Ag6O(SeO3)2 (R-3m) / r2SCAN / ion-clamped dielectric constant (r²SCAN): 4.58
YO(NO3) (Pcca) / r2SCAN / ion-clamped dielectric constant (r²SCAN): 3.29
Sb2TeSe2 (Pnma) / r2SCAN / ion-clamped dielectric constant (r²SCAN): 19.49